{"compound": "Ag2GaTe2I", "space_group": "I-4m2", "system": "element: Ag", "method": "r2SCAN, harmonic", "lowest optical phonon at Γ (negative if imaginary) by r2SCAN [cm⁻¹]": 25, "highest phonon at Γ without the LO shift by r2SCAN [cm⁻¹]": 222, "lowest phonon among the waves that double the cell (negative if imaginary) by r2SCAN [cm⁻¹]": 16, "most imaginary phonon (negative, or 0 if there is none) by r2SCAN [cm⁻¹]": 0, "top of the phonon spectrum by r2SCAN [cm⁻¹]": 226, "mean phonon frequency by r2SCAN [cm⁻¹]": 99}
{"compound": "Be11SiB2C4", "space_group": "P-4m2", "method": "r2SCAN+rVV10, harmonic", "lowest optical phonon at Γ (negative if imaginary) by r2SCAN [cm⁻¹]": 182, "highest phonon at Γ without the LO shift by r2SCAN [cm⁻¹]": 963, "lowest phonon among the waves that double the cell (negative if imaginary) by r2SCAN [cm⁻¹]": 97, "most imaginary phonon (negative, or 0 if there is none) by r2SCAN [cm⁻¹]": 0, "top of the phonon spectrum by r2SCAN [cm⁻¹]": 963, "mean phonon frequency by r2SCAN [cm⁻¹]": 587}
{"compound": "CsSrAs", "space_group": "P4/nmm", "system": "element: Sr", "method": "r2SCAN, harmonic", "lowest optical phonon at Γ (negative if imaginary) by r2SCAN [cm⁻¹]": 31, "highest phonon at Γ without the LO shift by r2SCAN [cm⁻¹]": 154, "lowest phonon among the waves that double the cell (negative if imaginary) by r2SCAN [cm⁻¹]": 12, "most imaginary phonon (negative, or 0 if there is none) by r2SCAN [cm⁻¹]": 0, "top of the phonon spectrum by r2SCAN [cm⁻¹]": 178, "mean phonon frequency by r2SCAN [cm⁻¹]": 88}
{"compound": "NbO2(OCN)", "space_group": "Cm", "method": "r2SCAN, harmonic", "lowest optical phonon at Γ (negative if imaginary) by r2SCAN [cm⁻¹]": 97, "highest phonon at Γ without the LO shift by r2SCAN [cm⁻¹]": 2279, "lowest phonon among the waves that double the cell (negative if imaginary) by r2SCAN [cm⁻¹]": -51, "most imaginary phonon (negative, or 0 if there is none) by r2SCAN [cm⁻¹]": -51, "top of the phonon spectrum by r2SCAN [cm⁻¹]": 2387}
{"compound": "Nd2SbTe3", "space_group": "P-4m2", "method": "r2SCAN+rVV10, harmonic", "lowest optical phonon at Γ (negative if imaginary) by r2SCAN [cm⁻¹]": 60, "highest phonon at Γ without the LO shift by r2SCAN [cm⁻¹]": 153, "lowest phonon among the waves that double the cell (negative if imaginary) by r2SCAN [cm⁻¹]": 34, "most imaginary phonon (negative, or 0 if there is none) by r2SCAN [cm⁻¹]": 0, "top of the phonon spectrum by r2SCAN [cm⁻¹]": 153, "mean phonon frequency by r2SCAN [cm⁻¹]": 103}
{"compound": "Th(BH4)4", "space_group": "I422", "method": "r2SCAN+rVV10, harmonic", "lowest optical phonon at Γ (negative if imaginary) by r2SCAN [cm⁻¹]": -86, "highest phonon at Γ without the LO shift by r2SCAN [cm⁻¹]": 2444, "lowest phonon among the waves that double the cell (negative if imaginary) by r2SCAN [cm⁻¹]": 60, "most imaginary phonon (negative, or 0 if there is none) by r2SCAN [cm⁻¹]": -86, "top of the phonon spectrum by r2SCAN [cm⁻¹]": 2473}
{"compound": "NbTc", "space_group": "Pm-3m", "method": "r2SCAN, harmonic", "lowest optical phonon at Γ (negative if imaginary) by r2SCAN [cm⁻¹]": 201, "highest phonon at Γ without the LO shift by r2SCAN [cm⁻¹]": 201, "lowest phonon among the waves that double the cell (negative if imaginary) by r2SCAN [cm⁻¹]": 136, "most imaginary phonon (negative, or 0 if there is none) by r2SCAN [cm⁻¹]": 0, "top of the phonon spectrum by r2SCAN [cm⁻¹]": 288, "mean phonon frequency by r2SCAN [cm⁻¹]": 195}
{"compound": "SmCoGe2", "space_group": "Cmcm", "method": "r2SCAN, harmonic", "lowest optical phonon at Γ (negative if imaginary) by r2SCAN [cm⁻¹]": 51, "highest phonon at Γ without the LO shift by r2SCAN [cm⁻¹]": 308, "lowest phonon among the waves that double the cell (negative if imaginary) by r2SCAN [cm⁻¹]": 37, "most imaginary phonon (negative, or 0 if there is none) by r2SCAN [cm⁻¹]": 0, "top of the phonon spectrum by r2SCAN [cm⁻¹]": 308, "mean phonon frequency by r2SCAN [cm⁻¹]": 160}
{"compound": "Bi3O4Br", "space_group": "P4/mmm", "method": "r2SCAN+rVV10, harmonic", "lowest optical phonon at Γ (negative if imaginary) by r2SCAN [cm⁻¹]": 57, "highest phonon at Γ without the LO shift by r2SCAN [cm⁻¹]": 509, "lowest phonon among the waves that double the cell (negative if imaginary) by r2SCAN [cm⁻¹]": 23, "most imaginary phonon (negative, or 0 if there is none) by r2SCAN [cm⁻¹]": 0, "top of the phonon spectrum by r2SCAN [cm⁻¹]": 552, "mean phonon frequency by r2SCAN [cm⁻¹]": 223}
{"compound": "CaPd3H", "space_group": "Pm-3m", "system": "element: H", "method": "r2SCAN, harmonic", "lowest optical phonon at Γ (negative if imaginary) by r2SCAN [cm⁻¹]": -254, "highest phonon at Γ without the LO shift by r2SCAN [cm⁻¹]": 221, "lowest phonon among the waves that double the cell (negative if imaginary) by r2SCAN [cm⁻¹]": -254, "top of the phonon spectrum by r2SCAN [cm⁻¹]": 240}
{"compound": "GdF3", "space_group": "P6_3/mmc", "method": "harmonic phonons (r2SCAN, with PBEsol's Born charges)", "lowest optical phonon at Γ (negative if imaginary) by r2SCAN [cm⁻¹]": 61, "highest phonon at Γ without the LO shift by r2SCAN [cm⁻¹]": 483, "lowest phonon among the waves that double the cell (negative if imaginary) by r2SCAN [cm⁻¹]": -68, "most imaginary phonon (negative, or 0 if there is none) by r2SCAN [cm⁻¹]": -133, "top of the phonon spectrum by r2SCAN [cm⁻¹]": 497}
{"compound": "Na3AgBr4", "space_group": "Pm-3m", "system": "element: Ag, at: R", "method": "r2SCAN, harmonic", "lowest optical phonon at Γ (negative if imaginary) by r2SCAN [cm⁻¹]": 38, "highest phonon at Γ without the LO shift by r2SCAN [cm⁻¹]": 163, "lowest phonon among the waves that double the cell (negative if imaginary) by r2SCAN [cm⁻¹]": 17, "most imaginary phonon (negative, or 0 if there is none) by r2SCAN [cm⁻¹]": 0, "top of the phonon spectrum by r2SCAN [cm⁻¹]": 206, "mean phonon frequency by r2SCAN [cm⁻¹]": 105}
{"compound": "Y2Ni2Sn", "space_group": "P4/mbm", "method": "r2SCAN, harmonic", "lowest optical phonon at Γ (negative if imaginary) by r2SCAN [cm⁻¹]": 71, "highest phonon at Γ without the LO shift by r2SCAN [cm⁻¹]": 196, "lowest phonon among the waves that double the cell (negative if imaginary) by r2SCAN [cm⁻¹]": 51, "most imaginary phonon (negative, or 0 if there is none) by r2SCAN [cm⁻¹]": 0, "top of the phonon spectrum by r2SCAN [cm⁻¹]": 196, "mean phonon frequency by r2SCAN [cm⁻¹]": 124}
{"compound": "WOCl3", "space_group": "P-1", "method": "r2SCAN+rVV10, harmonic", "lowest optical phonon at Γ (negative if imaginary) by r2SCAN [cm⁻¹]": 39, "highest phonon at Γ without the LO shift by r2SCAN [cm⁻¹]": 651, "lowest phonon among the waves that double the cell (negative if imaginary) by r2SCAN [cm⁻¹]": 15, "most imaginary phonon (negative, or 0 if there is none) by r2SCAN [cm⁻¹]": 0, "top of the phonon spectrum by r2SCAN [cm⁻¹]": 976, "mean phonon frequency by r2SCAN [cm⁻¹]": 254}
{"compound": "CsTaB2O6", "space_group": "Pmn21", "method": "r2SCAN, harmonic", "lowest optical phonon at Γ (negative if imaginary) by r2SCAN [cm⁻¹]": 14, "highest phonon at Γ without the LO shift by r2SCAN [cm⁻¹]": 1532, "lowest phonon among the waves that double the cell (negative if imaginary) by r2SCAN [cm⁻¹]": -13, "top of the phonon spectrum by r2SCAN [cm⁻¹]": 1533}